| formula | symmetry | case | method | computed band gap E$_{g}$ [eV] | experiment |
|---|---|---|---|---|---|
| monoclinic Ni$_{5}$P$_{6}$O$_{22}$ | #14 | - | r²SCAN+U | 0.00 | - |
| chalcopyrite GaCuTe$_{2}$ | - | +1% uniaxial strain parallel to [110] | GW (G₀W₀@PBE) | 0.93 | unstrained GaCuTe2 (chalcopyrite, I-42d): band gap = 1.24 eV |
| orthorhombic InNaTe | #63 | - | HSE | 0.36 | - |
| Na2RaU2O7 | I4/mmm | - | r²SCAN+U | 2.49 | - |